1. CuBaBr4 (I-4m2, tetragonal): r2SCAN+rVV10 in-plane (ab) hole effective mass 1.5 mₑ
2. ReY2O5 (I4/m, tetragonal): DFT (r2SCAN) in-plane (ab) hole effective mass 13 mₑ, c-axis hole mass mh,c 1.4 mₑ
3. AgPuBr6 (C2/m): r2SCAN+rVV10 effective mass of holes in a direction inclined at 2° to [101] 0.78 mₑ, effective mass of holes in a direction inclined at 2° to [10−1] 10 mₑ, hole mass along the b-axis 28 mₑ
4. Cs2RbIn9 (I-4m2): DFT (r2SCAN) in-plane (ab) hole effective mass 0.15 mₑ, c-axis hole mass mh,c 1.1 mₑ
5. PuCr2Na2S6 (C2/m, monoclinic): DFT (r2SCAN) hole mass along the b-axis 2.7 mₑ, hole band mass in a direction inclined at 3° to [100] 3.8 mₑ, m* of holes at 3° from the normal to (001) 14 mₑ
6. BaN (C2/m, monoclinic): r2SCAN+rVV10 hole mass along the b-axis 2.7 mₑ, hole effective mass along the a axis 3.0 mₑ, c-axis hole mass mh,c 7.4 mₑ
7. Ca2BaAs2 (P-3m1, trigonal): r2SCAN+rVV10 in-plane (ab) hole effective mass 2.5 mₑ, c-axis hole mass mh,c 1.0 mₑ
8. Ba5Ag2F12 (C2/m): DFT (r2SCAN) hole mass along the b-axis 9.2 mₑ